{"formula": "TaNi4 intermetallic", "sg": "I4/m, #87", "xc": "r²SCAN", "inverse volume compressibility [GPa]": 234}